First-principles data

[r²SCAN] CrMnFe in I4mm: plasma energy ħω_p = 3.96 eV, vF,rms = 4.25 ×10⁵ m/s, λ × ρ0 = 14.4 ×10⁻¹⁶ Ω m², minimum plasma frequency = 2.48 eV, plasma frequency along the direction where it is highest = 4.53 eV, product of bulk resistivity and mean free path (ρ0λ) along the optimal axis = 11.2 ×10⁻¹⁶ Ω m²
[r²SCAN] YOsB₂ in Pnma, no. 62: plasma energy ħω_p = 1.86 eV, vF,rms = 2.16 ×10⁵ m/s, λ × ρ0 = 33.2 ×10⁻¹⁶ Ω m², minimum plasma frequency = 1.64 eV, plasma frequency along the direction where it is highest = 2.05 eV, product of bulk resistivity and mean free path (ρ0λ) along the optimal axis = 29.0 ×10⁻¹⁶ Ω m²
[r²SCAN] Rh₄PtIn₅ in P4/mmm, no. 123: plasma energy ħω_p = 4.76 eV, vF,rms = 6.40 ×10⁵ m/s, λ × ρ0 = 15.6 ×10⁻¹⁶ Ω m², minimum plasma frequency = 4.47 eV, plasma frequency along the direction where it is highest = 5.28 eV, product of bulk resistivity and mean free path (ρ0λ) along the optimal axis = 13.3 ×10⁻¹⁶ Ω m²
[r²SCAN] NbRhZn₂ in F4̄3m, no. 216: plasma energy ħω_p = 0.50 eV, vF,rms = 1.66 ×10⁵ m/s, λ × ρ0 = 358 ×10⁻¹⁶ Ω m²
[r²SCAN] La₈RhIr₅ in I4̄, no. 82: plasma energy ħω_p = 2.40 eV, vF,rms = 2.79 ×10⁵ m/s, λ × ρ0 = 27.3 ×10⁻¹⁶ Ω m², minimum plasma frequency = 2.29 eV, plasma frequency along the direction where it is highest = 2.46 eV, product of bulk resistivity and mean free path (ρ0λ) along the optimal axis = 26.5 ×10⁻¹⁶ Ω m²
[r²SCAN] PrPdSn in P6̄2m, no. 189: plasma energy ħω_p = 2.42 eV, vF,rms = 4.03 ×10⁵ m/s, λ × ρ0 = 34.8 ×10⁻¹⁶ Ω m², minimum plasma frequency = 2.06 eV, plasma frequency along the direction where it is highest = 3.01 eV, product of bulk resistivity and mean free path (ρ0λ) along the optimal axis = 22.4 ×10⁻¹⁶ Ω m²
[r²SCAN] Sr₂Ge (distrontium germanide) in P6₃/mmc, no. 194: plasma energy ħω_p = 0.79 eV, vF,rms = 4.21 ×10⁵ m/s, λ × ρ0 = 353 ×10⁻¹⁶ Ω m², minimum plasma frequency = 0.74 eV, plasma frequency along the direction where it is highest = 0.89 eV, product of bulk resistivity and mean free path (ρ0λ) along the optimal axis = 314 ×10⁻¹⁶ Ω m²
[r²SCAN] HfTi₃Rh₂ in P4mm, no. 99: plasma energy ħω_p = 3.67 eV, vF,rms = 4.29 ×10⁵ m/s, λ × ρ0 = 16.2 ×10⁻¹⁶ Ω m², minimum plasma frequency = 3.13 eV, plasma frequency along the direction where it is highest = 3.91 eV, product of bulk resistivity and mean free path (ρ0λ) along the optimal axis = 14.4 ×10⁻¹⁶ Ω m²
[r²SCAN] LaScNi₂Si₄ in Amm2, no. 38: plasma energy ħω_p = 4.31 eV, vF,rms = 5.65 ×10⁵ m/s, λ × ρ0 = 15.7 ×10⁻¹⁶ Ω m², minimum plasma frequency = 3.43 eV, plasma frequency along the direction where it is highest = 4.76 eV, product of bulk resistivity and mean free path (ρ0λ) along the optimal axis = 13.1 ×10⁻¹⁶ Ω m²
[r²SCAN] Hf₄NiSi in P4/mcc, no. 124: plasma energy ħω_p = 2.72 eV, vF,rms = 2.73 ×10⁵ m/s, λ × ρ0 = 20.4 ×10⁻¹⁶ Ω m², minimum plasma frequency = 2.21 eV, plasma frequency along the direction where it is highest = 3.52 eV, product of bulk resistivity and mean free path (ρ0λ) along the optimal axis = 13.2 ×10⁻¹⁶ Ω m²
[r²SCAN] La₂ScSnO in P4/mmm, no. 123: plasma energy ħω_p = 2.36 eV, vF,rms = 3.32 ×10⁵ m/s, λ × ρ0 = 32.0 ×10⁻¹⁶ Ω m², minimum plasma frequency = 2.04 eV, plasma frequency along the direction where it is highest = 2.89 eV, product of bulk resistivity and mean free path (ρ0λ) along the optimal axis = 22.1 ×10⁻¹⁶ Ω m²
[r²SCAN] FeNi₃Pd₆ in P2₁/m, no. 11: plasma energy ħω_p = 4.60 eV, vF,rms = 3.92 ×10⁵ m/s, λ × ρ0 = 14.5 ×10⁻¹⁶ Ω m², minimum plasma frequency = 4.46 eV, plasma frequency along the direction where it is highest = 4.71 eV, product of bulk resistivity and mean free path (ρ0λ) along the optimal axis = 14.0 ×10⁻¹⁶ Ω m²
[r²SCAN] Cu₂Zn₆Al in C2/m, no. 12: plasma energy ħω_p = 7.78 eV, vF,rms = 12.0 ×10⁵ m/s, λ × ρ0 = 10.3 ×10⁻¹⁶ Ω m², minimum plasma frequency = 7.32 eV, plasma frequency along the direction where it is highest = 8.31 eV, product of bulk resistivity and mean free path (ρ0λ) along the optimal axis = 9.35 ×10⁻¹⁶ Ω m²
[r²SCAN] ScRu2Ge2 in I4/mmm: plasma energy ħω_p = 4.28 eV, vF,rms = 4.89 ×10⁵ m/s, λ × ρ0 = 14.0 ×10⁻¹⁶ Ω m², minimum plasma frequency = 3.80 eV, plasma frequency along the direction where it is highest = 5.12 eV, product of bulk resistivity and mean free path (ρ0λ) along the optimal axis = 9.92 ×10⁻¹⁶ Ω m²
[r²SCAN] Ba₂PdCu₃Ge₄ in P4̄m2, no. 115: plasma energy ħω_p = 4.66 eV, vF,rms = 5.98 ×10⁵ m/s, λ × ρ0 = 14.4 ×10⁻¹⁶ Ω m², minimum plasma frequency = 2.25 eV, plasma frequency along the direction where it is highest = 5.48 eV, product of bulk resistivity and mean free path (ρ0λ) along the optimal axis = 10.6 ×10⁻¹⁶ Ω m²
[r²SCAN] Ca₂Mg₂Zn in C2/c, no. 15: plasma energy ħω_p = 3.78 eV, vF,rms = 4.72 ×10⁵ m/s, λ × ρ0 = 17.6 ×10⁻¹⁶ Ω m², minimum plasma frequency = 2.92 eV, plasma frequency along the direction where it is highest = 4.48 eV, product of bulk resistivity and mean free path (ρ0λ) along the optimal axis = 12.9 ×10⁻¹⁶ Ω m²
[r²SCAN] GaTi₅S₈ in C2/m, no. 12: plasma energy ħω_p = 1.45 eV, vF,rms = 1.94 ×10⁵ m/s, λ × ρ0 = 48.3 ×10⁻¹⁶ Ω m², minimum plasma frequency = 0.90 eV, plasma frequency along the direction where it is highest = 1.93 eV, product of bulk resistivity and mean free path (ρ0λ) along the optimal axis = 28.8 ×10⁻¹⁶ Ω m²
[r²SCAN] ScCo₂SiB in I4mm, no. 107: plasma energy ħω_p = 4.99 eV, vF,rms = 5.57 ×10⁵ m/s, λ × ρ0 = 11.2 ×10⁻¹⁶ Ω m², minimum plasma frequency = 4.30 eV, plasma frequency along the direction where it is highest = 6.15 eV, product of bulk resistivity and mean free path (ρ0λ) along the optimal axis = 7.77 ×10⁻¹⁶ Ω m²
[r²SCAN] ZrCoGa in P6̄2m, no. 189: plasma energy ħω_p = 2.49 eV, vF,rms = 2.48 ×10⁵ m/s, λ × ρ0 = 21.7 ×10⁻¹⁶ Ω m², minimum plasma frequency = 2.08 eV, plasma frequency along the direction where it is highest = 3.16 eV, product of bulk resistivity and mean free path (ρ0λ) along the optimal axis = 15.1 ×10⁻¹⁶ Ω m²
[r²SCAN] Sr₂Zn₆Si₃ in P6̄2m, no. 189: plasma energy ħω_p = 2.99 eV, vF,rms = 5.84 ×10⁵ m/s, λ × ρ0 = 33.4 ×10⁻¹⁶ Ω m², minimum plasma frequency = 2.10 eV, plasma frequency along the direction where it is highest = 4.25 eV, product of bulk resistivity and mean free path (ρ0λ) along the optimal axis = 16.9 ×10⁻¹⁶ Ω m²
[r²SCAN] Mg₃Sc₂TaN₆ in C2/m, no. 12: plasma energy ħω_p = 2.82 eV, vF,rms = 3.44 ×10⁵ m/s, λ × ρ0 = 22.3 ×10⁻¹⁶ Ω m², minimum plasma frequency = 2.36 eV, plasma frequency along the direction where it is highest = 3.02 eV, product of bulk resistivity and mean free path (ρ0λ) along the optimal axis = 20.0 ×10⁻¹⁶ Ω m²
[r²SCAN] Zr4AsP3 in R-3m: plasma energy ħω_p = 4.61 eV, vF,rms = 5.86 ×10⁵ m/s, λ × ρ0 = 14.9 ×10⁻¹⁶ Ω m², minimum plasma frequency = 3.14 eV, plasma frequency along the direction where it is highest = 5.20 eV, product of bulk resistivity and mean free path (ρ0λ) along the optimal axis = 12.1 ×10⁻¹⁶ Ω m²
[r²SCAN] Y₈Ge₅S in I4̄, no. 82: plasma energy ħω_p = 1.53 eV, vF,rms = 2.02 ×10⁵ m/s, λ × ρ0 = 44.6 ×10⁻¹⁶ Ω m², minimum plasma frequency = 1.51 eV, plasma frequency along the direction where it is highest = 1.58 eV, product of bulk resistivity and mean free path (ρ0λ) along the optimal axis = 42.7 ×10⁻¹⁶ Ω m²
[r²SCAN] CaRhAl in Pnma: plasma energy ħω_p = 4.31 eV, vF,rms = 5.34 ×10⁵ m/s, λ × ρ0 = 15.4 ×10⁻¹⁶ Ω m², minimum plasma frequency = 4.07 eV, plasma frequency along the direction where it is highest = 4.62 eV, product of bulk resistivity and mean free path (ρ0λ) along the optimal axis = 13.0 ×10⁻¹⁶ Ω m²